Computed values

CoTiGe (P-62m, no. 189), +3.6% biaxial strain in the (0001) plane / DFT (LDA) (remark: doubtful: the average over energy may be far from the value at the Fermi level itself, and can even change the other way) / density of states within about 0.2 eV of the Fermi level 0.889 states/eV per atom
Al5PtIr4 (P4/mmm, no. 123) / DFT (LDA) / density of states within about 0.2 eV of the Fermi level 0.213 states/eV per atom